Simulation summary

Task: estimate the r²SCAN result for AgRu(SO4)2 (space group C2/m).
Answer: heat capacity at constant volume (50 K) 46 J/(mol K), heat capacity at constant volume (100 K) 92 J/(mol K), heat capacity at constant volume (200 K) 156 J/(mol K), heat capacity at constant volume (298 K) 198 J/(mol K), heat capacity at constant volume (600 K) 259 J/(mol K) and heat capacity at constant volume (1000 K) 282 J/(mol K)

Q: What does r²SCAN give for Tb3Au3Sb4 (space group I-43d)?
A: The heat capacity at constant volume (50 K) is 131 J/(mol K), the heat capacity at constant volume (100 K) is 206 J/(mol K), the heat capacity at constant volume (200 K) is 237 J/(mol K), the heat capacity at constant volume (298 K) is 244 J/(mol K), the heat capacity at constant volume (600 K) is 248 J/(mol K) and the heat capacity at constant volume (1000 K) is 249 J/(mol K).